DFT results

When ZnCuF₅ (space group P2₁/c, No. 14) is calculated with r2SCAN, the VB1–VB2 splitting in the spin channel of the VBM is 0.00 eV.

When Cs2NpO2Cl4 (space group I4/mmm) is calculated with r2SCAN+rVV10, the VB1–VB2 splitting in the spin channel of the VBM is 0.94 eV and the E_VBM − E_VBM(opposite spin) is 0.89 eV.

When Zn₂CuF₈ (space group P-1, No. 2) is calculated with r2SCAN+rVV10, the VB1–VB2 splitting in the spin channel of the VBM is 0.04 eV.

We ran r2SCAN on PuAgSr₂O₆ (space group C2/m, No. 12) and found that its VB1–VB2 splitting in the spin channel of the VBM is 0.14 eV.